| formula | symmetry | system | theory | remark | result |
|---|---|---|---|---|---|
| trigonal Cd$_2$Zn$_2$SSe$_3$ | P3m1 | - | DFT (PBEsol) | - | volume 24.3 Å³/atom |
| monoclinic K$_2$Fe(HPO$_4$)(H$_2$PO$_4$)F$_2$ | P2$_1$ | - | r2SCAN+U | - | formation energy -2.22 eV/atom |
| rhombohedral Y$_4$Pt$_2$Zn | R$\bar{3}$m | - | DFT (r2SCAN) | - | plasma frequency 3.49 eV; rms Fermi velocity 4.63 ×10⁵ m/s; resistivity times mean free path 19.5 ×10⁻¹⁶ Ω m²; lowest plasma frequency 3.41 eV; highest plasma frequency 3.63 eV; resistivity times mean free path along best axis 18.0 ×10⁻¹⁶ Ω m² |
| trigonal AcAlIO$_6$ | P312 | - | DFT (r2SCAN) | - | field gradient Vzz (Al) 0.14 ×10²¹ V/m²; field gradient's asymmetry (Al) 0.00; quadrupole coupling size (Al) 0.479 MHz; highest NQR line (Al) 0.144 MHz; field gradient Vzz (Ac) -27.3 ×10²¹ V/m²; field gradient's asymmetry (Ac) 0.00 |
| monoclinic Cu$_2$CdGeTe$_3$Se | Cm | at T = 300 K | r2SCAN+rVV10 | - | lattice thermal conductivity (a) 4.5 W/(m K); lattice thermal conductivity (b) 4.2 W/(m K); lattice thermal conductivity (c) 3.9 W/(m K) |
| Ag3Cu3P2S8 | P1 | self-trapped hole | DFT (r2SCAN) | no self-trapped carrier was found | trapping energy 0.00 eV |
| orthorhombic C$_{10}$H$_{10}$N$_2$ | Fdd2 | - | r2SCAN with spin–orbit coupling | - | r2SCAN gap with the coupling 3.11 eV |
| BaCuZnAl | R3m | - | DFT (r2SCAN) | - | resistivity from phonons at 300 K (in the basal plane) 23.76 μΩ cm; resistivity from phonons at 300 K (along c) 81.44 μΩ cm; electron-phonon coupling constant λ 0.626; electrons' mean free path at 300 K 6.732 nm |
| tetragonal Zr$_2$Ru$_5$B$_2$P | P4/mbm | - | DFT (r2SCAN) | - | states at the Fermi level 0.35 per eV per atom |
| orthorhombic CsMgGaTe$_3$ | Cmcm | (010) surface | r2SCAN+rVV10 | - | surface semilocal ionisation energy 2.54 eV; surface semilocal electron affinity 1.68 eV |
| IrGe4 | P3121 | - | DFT (r2SCAN) | - | resistivity times mean free path along worst axis 74.8 ×10⁻¹⁶ Ω m² |
| Fm-3m Cu(111) on P212121 BeO2H2(101) | - | - | r2SCAN+rVV10 | - | shortest distance across 2.03 Å; interface dipole 1.53 eV |